DFT results

| Formula | Method | Remark | Formation energy [eV/atom] |
|---|---|---|---|
| Ge<sub>28</sub>Te<sub>16.6</sub>Se<sub>55.4</sub> glass | r2SCAN+D3 | a learned potential made the glass | -0.126 |
| Si<sub>9</sub>As<sub>16</sub>Te<sub>30</sub>Se<sub>45</sub> glass | r2SCAN+D3 | a learned potential made the glass | -0.077 |
| 70.7SiO<sub>2</sub>·11.6Sc<sub>2</sub>O<sub>3</sub>·10.4Y<sub>2</sub>O<sub>3</sub>·7.3TiO<sub>2</sub> glass | r2SCAN meta-GGA | a learned potential made the glass | -3.198 |
| 59.2SiO<sub>2</sub>·21.8Y<sub>2</sub>O<sub>3</sub>·19La<sub>2</sub>O<sub>3</sub> glass | r2SCAN meta-GGA | a learned potential made the glass | -3.440 |